Simulation summary

Substitutional Sb on the Sn site in SnCaF6 [R-3, rhombohedral] was studied in r²SCAN with HSE06 band edges, where its transition level above valence band (+1/0) equals 5.63 eV, its transition level below conduction band (+1/0) equals 2.52 eV, its transition level above valence band (0/-1) equals 6.03 eV and its transition level below conduction band (0/-1) equals 2.12 eV.
In experiments on CuSeO4 (Pnma), the ordered moment is 0.9 μB (for Cu, 7.2 K). Within r²SCAN+rVV10, CuSeO4 [Pnma, orthorhombic] is found to have a largest atomic moment of 0.69 μB, a magnetisation of 0.00 T and a lead of parallel spins over the best other order of -9.7 meV per magnetic atom.